According to r2SCAN, rhombohedral La4 O12 Ti3 (R-3, #148) has a unit cell volume (hexagonal axes) of 702.2 Å³ and a number of atoms in the cell of 57. At the r2SCAN+rVV10 level, monoclinic As2 Ba1 In1 Li1 (P2_1/c, #14) shows a unit cell volume (Z = 4) of 533.2 Å³ and a volume per atom of 26.66 Å³. According to HSE06, monoclinic Al1 Au1 Mg2 Pd1 (C2/c, #15) has a unit cell volume of 363.0 Å³ and a number of formula units Z of 4. According to GFN1-xTB (tight binding), tetragonal Ge1 Si7 (P-4m2, #115) has a unit cell volume of 177.9 Å³, a number of formula units Z of 1 and a volume per atom of 22.24 Å³. At the r2SCAN level, monoclinic B1 Sc6 Se5 (C2/m, #12) shows a unit cell volume of 471.4 Å³ and a number of formula units Z of 2. According to HSE06, monoclinic La6 N4 S1 Te1 (C2/m, #12) has a unit cell volume (24 atoms) of 518.9 Å³ and a volume per atom of 21.62 Å³. According to r2SCAN+U+rVV10, triclinic Bi1 F6 Mn1 (P-1, #2) has a unit cell volume of 433.0 Å³ and a number of atoms in the cell of 32. According to TPSS, tetragonal Ga2 S2 Te1 (I4_1md, #109) has a unit cell volume of 530.1 Å³ and a number of formula units Z of 4. According to PBEsol, monoclinic Hf2 N2 Zr1 (P2/m, #10) has a unit cell volume (10 atoms) of 138.2 Å³. According to r2SCAN+rVV10, trigonal Cl2 Gd1 Mn2 Y1 (P3m1, #156) has a unit cell volume of 140.9 Å³ and a number of atoms in the cell of 6. According to PBEsol+D3(BJ), monoclinic Bi1 Sb1 Se1 Te2 (P2/m, #10) has a unit cell volume of 291.5 Å³ and a number of atoms in the cell of 10. According to HSE06, hexagonal Be5 Ti1 (P6/mmm, #191) has a unit cell volume of 55.74 Å³ and a number of atoms in the cell of 6.